DFT results

At the r2SCAN meta-GGA level, PuNbO6 (R-3) shows a shortest Nb–O distance of 1.97 angstrom and a shortest Pu–O distance of 1.99 angstrom.

According to r2SCAN meta-GGA, Nd2CuGe2O8 (#8) (remark: 4f levels left out) has a calculated E_g of 1.70 eV.

At the r²SCAN+rVV10 level, MgGaAlTe2Se2 (C2) shows a highest lattice vibrational frequency of 374 cm^-1, a frequency of the highest longitudinal optical (LO) mode at the Γ point of 374 cm^-1, a phonon band center of 170 cm^-1, a Θ_D from the first moment of the phonon DOS of 326 K, a largest gap in the vibrational density of states (VDOS) of 33 cm^-1 and a zero-point energy of 31.6 meV/atom.

At the r2SCAN meta-GGA level, ScZn3 (#225) shows an unscreened free-carrier plasma energy ħω_p of 5.80 eV, a position of the lowest plasmon resonance of 13.79 eV, a percentage of solar radiation absorbed by an opaque slab of 45 %, a visible light transmission (VLT) through a 10 nm film of 25 % and an absorptive part ε_2 of the interband dielectric function averaged from 800 to 2500 nm of 9.6.

According to r²SCAN+U+rVV10, KHgFe2I8 (#2) has an average K Bader charge of 0.89 e, an average Hg Bader charge of 0.50 e, an average Fe Bader charge of 1.06 e and an average I Bader charge of -0.44 e.

At the r2SCAN meta-GGA level, thorium digermanide (#63) shows an enthalpy of formation of -0.65 eV per atom.

At the HSE06 hybrid DFT level, a neutral Sc vacancy in ScTiPd2 (P4/mmm) (32-atom cell) shows an average DOS within approximately ±0.4 eV of the Fermi level of 0.633 states/eV per atom.

According to r²SCAN+U, sodium iron trifluoride (#63) (calculated at 300 K) has a κ_L along a of 2.8 W/m·K, a lattice contribution to the b-axis thermal conductivity of 1.8 W/m·K and a lattice thermal conductivity along the c axis of 2.8 W/m·K.

At the r2SCAN meta-GGA level, chalcopyrite silver aluminium diselenide (#122) shows a Frohlich constant for electrons of 0.400, a polaronic binding energy of a conduction electron of 13 meV, an effective mass of the electron polaron of 0.18 m_0, a dimensionless Fröhlich hole–phonon coupling constant of 0.884, a hole polaron stabilization energy of 28 meV and an average LO phonon energy of 32 meV.

At the r2SCAN meta-GGA level, chalcopyrite CuBS2 shows a K_0 of 123 GPa.

According to r2SCAN meta-GGA, ScWRh6 (#123) has a per-atom electron population of the occupied Sc(3d) states of 1.8, an occupied Sc 3d band center relative to the Fermi level of -2.52 eV, a per-atom electron population of the occupied W(5d) states of 4.7, an occupied W 5d band center relative to the Fermi level of -3.40 eV, a per-atom electron population of the occupied Rh(4d) states of 8.2 and an occupied Rh 4d band center relative to the Fermi level of -2.87 eV.

At the r2SCAN meta-GGA level, TiNi2Pb (#225) shows a lowest Γ-point phonon frequency excluding acoustic modes (imaginary reported as negative) of 111.1 cm^-1.

According to r²SCAN with HSE06 band edges, the Mg interstitial in beta-trisilicon tetranitride (#176) (remark: further charges may be stable) has a charge-state transition level (2+/+) referenced to the VBM of 4.30 eV, a charge-state transition level (2+/+) under the CBM of 1.47 eV, a charge-state transition level (+/0) referenced to the VBM of 4.96 eV and a charge-state transition level (+/0) under the CBM of 0.81 eV.

According to r²SCAN+rVV10 shifted to the HSE06 gap, K5AuO2Te (#123) has a calculated absorption onset relative to the band gap of 0.55 eV, an absorption threshold for vertical transitions at α = 10 μm⁻¹ of 4.03 eV, an α at 589 nm (direct transitions only) of 0.00 per μm and a limiting efficiency of a 0.5-micrometre-thick solar cell based on the direct absorption spectrum of 3.8 %.

At the HSE06 hybrid DFT level, Cd3GeI8 (#166) shows a calculated E_g of 2.46 eV.

According to r2SCAN meta-GGA, amorphous W-Cu (23 at.% Cu, balance W) (remark: a learned potential made the glass; some cells are partly ordered; this method failed its lab check) has a total thermal conductivity k (100 K) of 2.10 W/m·K, a total thermal conductivity k (150 K) of 2.99 W/m·K, a total thermal conductivity k (200 K) of 3.84 W/m·K, a total thermal conductivity k (250 K) of 4.69 W/m·K, a total thermal conductivity k (400 K) of 7.22 W/m·K and a total thermal conductivity k (500 K) of 8.93 W/m·K.